PdAuIn2 intermetallic [P-3m1] / MACE-MPA-0 (machine-learned potential) / unit cell volume: 88.36 Å³ / number of formula units Z: 1
Li2CdCl2Br2 [Cmmm] / r²SCAN+D4 / volume of the unit cell (14 atoms): 312.9 Å³ / volume per atom: 22.35 Å³
AgTaO3 (silver tantalate) [R-3c] / GGA-PBEsol / conventional cell volume (hexagonal axes): 359.0 Å³ / number of formula units Z: 6
Nb2Co3Cu intermetallic [R-3m] / HSE (remark: doubtful: the cells may be in different spin or electronic states, so their differences needn't come from the stated change) / cell volume V (hexagonal axes, Z = 3): 227.1 Å³ / volume per atom: 12.62 Å³
NbOI2 (niobium oxydiiodide) [C2] / DFT-LDA (remark: doubtful) / unit cell volume: 408.5 Å³ / number of atoms in the cell: 16 / volume per atom: 25.53 Å³
Ba3La6CoCu2 intermetallic [P-31m] / GGA-PBEsol / unit cell volume (Z = 1): 432.7 Å³
BaSrSiO4 [P212121] / r²SCAN / volume of the unit cell: 414.4 Å³ / number of atoms in the cell: 28 / volume per atom: 14.80 Å³
GeS2 [Ibam] / DFT-LDA / unit cell volume: 284.0 Å³ / number of formula units Z: 4
NaHgBr3 (sodium mercury bromide) [Pnma] / r²SCAN+rVV10 / volume of the conventional unit cell: 608.8 Å³ / number of atoms in the cell: 20
LiMg2ReN4 (lithium magnesium rhenium nitride) [Pmn21] / GGA-PBE / cell volume (Z = 2): 206.7 Å³
Ni2In3 intermetallic [P-3m1] / r²SCAN+rVV10 / volume of the conventional unit cell (Z = 1): 86.83 Å³
AgCu2O4 (silver copper oxide) [P21/c] / r²SCAN / volume of the unit cell (Z = 2): 160.0 Å³
FeCo2CSn [P4/mmm] / GGA-PBE / unit cell volume: 57.13 Å³ / number of formula units Z: 1
MnCr2CoGe2 (manganese chromium cobalt germanide) [P3m1] / GGA-PBEsol (remark: not the ground state) / unit cell volume (Z = 1): 71.93 Å³
BeTe (beryllium telluride) [P-3m1] / DFT-LDA / volume of the unit cell (4 atoms): 89.20 Å³
Nb3As2Te2 [R3m] / r²SCAN+rVV10 / unit-cell volume (hexagonal axes): 450.7 Å³ / number of atoms in the cell: 21